| formula | symmetry | method | E_onset (direct absorption, α = 10/μm) [eV] | absorption coefficient at 589 nm from direct transitions [per μm] | η_max of an ideal 0.5 μm thick solar cell (direct transitions only) [%] |
|---|---|---|---|---|---|
| Al2Mg3Si3O12 | Ia-3d | r²SCAN shifted to the HSE06 gap | 8.13 | 0.00 | 0.0 |
| GdNaCs2I6 | Fm-3m | r²SCAN+rVV10 shifted to the HSE06 gap | 5.00 | 0.00 | 0.0 |
| CrFr3F6 | Fm-3m | r²SCAN+U shifted to the HSE06 gap | 8.00 | 0.00 | 0.0 |
| SrCu3Zr4O12 | Im-3 | r²SCAN shifted to the HSE06 gap | 3.98 | 0.00 | 0.1 |
| TaRhBa2O6 | Fm-3m | r²SCAN shifted to the HSE06 gap | 4.39 | 0.00 | 1.9 |
| Rb2SiCl6 | Fm-3m | r²SCAN+rVV10 shifted to the HSE06 gap | 8.05 | 0.00 | 0.0 |
| Rb2PdF6 | Fm-3m | r²SCAN shifted to the HSE06 gap | 6.41 | 0.00 | 0.0 |
| Cs2LiPuF6 | Fm-3m | r²SCAN shifted to the HSE06 gap | 6.62 | 0.00 | 0.0 |